compound  space group  functional  remark  result
BeCd3Se2Te2  Cmm2  GGA-PBEsol  without LO-TO splitting  highest Γ-point phonon frequency 421 cm-1
Cu3MgV4O14  P1  r2SCAN meta-GGA  -  formation energy -2.11 eV atom⁻¹